Computed values

We ran r2SCAN meta-GGA on tetragonal AlCuS2 (space group P-4m2, #115) and found that its volume of the unit cell (4 atoms) is 73.28 Å³. We ran GGA-PBEsol on monoclinic Zn2MgSrSi2 (space group C2/m, #12) and found that its volume of the unit cell (Z = 2) is 234.1 Å³ and its volume per atom is 19.51 Å³.